Calculated properties

r²SCAN run on FeNa3S3 (space group P2_1/c), at 300 kelvin finished: frequency below which heat is carried (50%) = 39 cm-1, frequency below which heat is carried (90%) = 123 cm-1
rVV10 run on W2TaS6 (space group Cm) finished: density of states within about 0.4 eV of the Fermi level = 0.309 states/eV per atom
r²SCAN+rVV10 run on amorphous aluminum tantalum oxide (Al0.76Ta0.24O1.74) (remark: a learned potential made the glass; this method failed its lab check; its conductivities tend to be low) finished: Allen-Feldman thermal conductivity at 300 K = 1.04 W/(m K), thermal diffusivity at 300 K = 0.431 mm²/s
r²SCAN run on AlInEuGe2 (space group P3m1) finished: elastic constant C33 = 85.66 GPa, elastic constant C44 = 33.16 GPa, largest spin moment on one atom = 6.864 μB, Poisson's ratio (Hill average) = 0.245, longitudinal speed of sound in a polycrystal = 4.097 km/s, transverse speed of sound in a polycrystal = 2.380 km/s